Computed values

At the r2SCAN+rVV10 shifted to the HSE06 gap level, triclinic C16H10FNOS in P-1 shows a refractive index at 589 nm (at 39° from b) of 1.60, a refractive index at 589 nm (at 37° from c) of 1.94 and a refractive index at 589 nm (at 51° from b) of 2.31. At the r2SCAN+rVV10 shifted to the HSE06 gap level, monoclinic KTlAgCl3 in P21/m shows a refractive index at 589 nm (at 25° from a) of 1.88, a refractive index at 589 nm (along b) of 1.89 and a refractive index at 589 nm (at 19° from c) of 1.91. At the r2SCAN shifted to the HSE06 gap level, triclinic Ca4TiSn3Si4O20 in P-1 shows a refractive index at 589 nm (at 25° from a) of 1.78, a refractive index at 589 nm (at 33° from c) of 1.80 and a refractive index at 589 nm (at 14° from b) of 1.83. At the r2SCAN+U shifted to the HSE06 gap level, triclinic Cr14MoO24 in P-1 shows a refractive index at 589 nm (at 29° from b) of 2.45, a refractive index at 589 nm (at 33° from a) of 2.71 and a refractive index at 589 nm (at 49° from c) of 2.88. According to r2SCAN shifted to the HSE06 gap, rhombohedral lanthanum oxide in R-3 has a refractive index at 589 nm (across c) of 2.00 and a refractive index at 589 nm (along c) of 1.94. Experimentally, La2O3 (P-3m1) has a refractive index of 2.03 (at 589 nm, only one index listed). Experimentally, La2O3 (phase not stated) has a refractive index of 1.88 (at 525 nm, approximate, for 500-550 nm). According to r2SCAN+rVV10 shifted to the HSE06 gap, rhombohedral P2TeSe6 in R3 has a refractive index at 589 nm (across c) of 5.61 and a refractive index at 589 nm (along c) of 4.32. At the r2SCAN+rVV10 shifted to the HSE06 gap level, monoclinic C12H14BiBr5N2 in P21 shows a refractive index at 589 nm (at 26° from c) of 1.97, a refractive index at 589 nm (along b) of 2.20 and a refractive index at 589 nm (at 14° from a) of 2.29. At the r2SCAN+rVV10 shifted to the HSE06 gap level, rhombohedral KNa2SbCl6 in R3 shows a refractive index at 589 nm (across c) of 1.88 and a refractive index at 589 nm (along c) of 1.85. According to r2SCAN shifted to the HSE06 gap+SOC, monoclinic Na3YBi2Se6 in C2/m has a refractive index at 589 nm (perpendicular to the ab plane) of 3.47, a refractive index at 589 nm (along b) of 4.38 and a refractive index at 589 nm (along a) of 4.39. According to r2SCAN shifted to the HSE06 gap, tetragonal NaLuZn2F8 in I422 has a refractive index at 589 nm (across c) of 1.50 and a refractive index at 589 nm (along c) of 1.51. At the r2SCAN+rVV10 shifted to the HSE06 gap level, triclinic C15H26Br2N2Zn in P1 shows a refractive index at 589 nm (at 27° from c) of 1.67, a refractive index at 589 nm (at 19° from b) of 1.69 and a refractive index at 589 nm (nearly perpendicular to the bc plane) of 1.71. According to r2SCAN+rVV10 shifted to the HSE06 gap, rhombohedral K3TaTeSe3 in R3m has a refractive index at 589 nm (across c) of 2.40 and a refractive index at 589 nm (along c) of 2.44. At the r2SCAN+rVV10 shifted to the HSE06 gap level, monoclinic K2TeS4 in C2/m shows a refractive index at 589 nm (nearly perpendicular to the bc plane) of 2.32, a refractive index at 589 nm (along b) of 3.10 and a refractive index at 589 nm (at 6° from c) of 3.27. At the r2SCAN+rVV10 shifted to the HSE06 gap level, monoclinic titanium tetrafluoride in C2/c shows a refractive index at 589 nm (at 43° from c) of 1.60, a refractive index at 589 nm (along b) of 1.62 and a refractive index at 589 nm (at 43° from a) of 1.68. At the r2SCAN+U shifted to the HSE06 gap level, monoclinic Co2V2O5(SeO3)2 in P21/m shows a refractive index at 589 nm (at 25° from c) of 2.07, a refractive index at 589 nm (along b) of 2.24 and a refractive index at 589 nm (at 36° from a) of 2.29. At the r2SCAN+rVV10 shifted to the HSE06 gap level, rhombohedral Sr2AuP in R3m shows a refractive index at 589 nm (across c) of 2.95 and a refractive index at 589 nm (along c) of 3.60. According to r2SCAN shifted to the HSE06 gap, tetragonal NaBeVO4 in I-4 has a refractive index at 589 nm (across c) of 1.88 and a refractive index at 589 nm (along c) of 1.84. According to r2SCAN+U shifted to the HSE06 gap, CuMn5(PO4)4 in P21 has a refractive index at 589 nm (along b) of 1.76, a refractive index at 589 nm (at 40° from c) of 1.85 and a refractive index at 589 nm (at 31° from a) of 1.92. At the r2SCAN+U shifted to the HSE06 gap level, monoclinic manganese dihydrogen diphosphate in C2/c shows a refractive index at 589 nm (at 48° from c) of 1.59, a refractive index at 589 nm (at 37° from a) of 1.60 and a refractive index at 589 nm (along b) of 1.66. At the r2SCAN shifted to the HSE06 gap level, Na6BiF12 in P-1 shows a refractive index at 589 nm (at 37° from a) of 1.43, a refractive index at 589 nm (at 41° from c) of 1.46 and a refractive index at 589 nm (at 47° from b) of 1.81. According to r2SCAN+U shifted to the HSE06 gap, triclinic V4OF11 in P1 has a refractive index at 589 nm (at 43° from b) of 1.67, a refractive index at 589 nm (at 13° from c) of 1.71 and a refractive index at 589 nm (at 44° from a) of 2.02. At the r2SCAN shifted to the HSE06 gap+SOC level, tetragonal NaBiWO4(SeO4) in I-4 shows a refractive index at 589 nm (across c) of 2.13 and a refractive index at 589 nm (along c) of 2.12. At the r2SCAN+rVV10 shifted to the HSE06 gap level, monoclinic CsLiPaTe3 in P21/m shows a refractive index at 589 nm (at 27° from a) of 2.27, a refractive index at 589 nm (at 52° from c) of 2.50 and a refractive index at 589 nm (at 28° from b) of 2.51. According to r2SCAN shifted to the HSE06 gap, monoclinic CaAc2ZrO6 in P21/c has a refractive index at 589 nm (at 24° from c) of 2.00, a refractive index at 589 nm (along b) of 2.02 and a refractive index at 589 nm (at 11° from a) of 2.03. According to r2SCAN+rVV10 shifted to the HSE06 gap, rhombohedral Cs3AuSe2 in R-3c has a refractive index at 589 nm (across c) of 1.96 and a refractive index at 589 nm (along c) of 2.30. At the r2SCAN+rVV10 shifted to the HSE06 gap level, trigonal RbSrPuBr6 in P-31c shows a refractive index at 589 nm (across c) of 1.67 and a refractive index at 589 nm (along c) of 1.65. At the r2SCAN shifted to the HSE06 gap level, monoclinic NaBa2Fe2N3 in C2/c shows a refractive index at 589 nm (at 44° from a) of 2.86, a refractive index at 589 nm (along b) of 3.01 and a refractive index at 589 nm (at 44° from c) of 3.98. According to r2SCAN+rVV10 shifted to the HSE06 gap, monoclinic BiSbBr6 in C2 has a refractive index at 589 nm (perpendicular to the ab plane) of 2.48, a refractive index at 589 nm (along a) of 2.54 and a refractive index at 589 nm (along b) of 2.54. At the r2SCAN+U shifted to the HSE06 gap level, tetragonal K3Mn2Br2F5 in I4/mmm shows a refractive index at 589 nm (across c) of 1.60 and a refractive index at 589 nm (along c) of 1.65. According to r2SCAN+rVV10 shifted to the HSE06 gap, triclinic C15H9NO4S in P-1 has a refractive index at 589 nm (at 53° from c) of 1.71, a refractive index at 589 nm (at 35° from a) of 2.00 and a refractive index at 589 nm (at 40° from c) of 2.13. According to r2SCAN+rVV10 shifted to the HSE06 gap, trigonal K2ThP2 in P-3m1 has a refractive index at 589 nm (across c) of 4.22 and a refractive index at 589 nm (along c) of 3.37. According to r2SCAN shifted to the HSE06 gap, orthorhombic CuInHfSe4 in Imma has a refractive index at 589 nm (along a) of 3.93, a refractive index at 589 nm (along b) of 3.44 and a refractive index at 589 nm (along c) of 3.76.